We ran PET-OMAD-S (machine-learned potential) on CaCu4In in No. 216 and found that its cell volume V (24 atoms) is 363.8 Å³. We ran r2SCAN+rVV10 on Cs4Cd2TeSe3 in No. 8 and found that its cell volume V is 791.2 Å³ and its number of formula units Z is 2. When FeOCl-type HfNCl is calculated with PBE+D3(BJ), the cell volume V is 115.6 Å³ and the number of atoms in the cell is 6. We ran r2SCAN+rVV10 on KCdOF in P63mc and found that its cell volume V is 139.9 Å³, its number of atoms in the cell is 8 and its volume per atom is 17.49 Å³.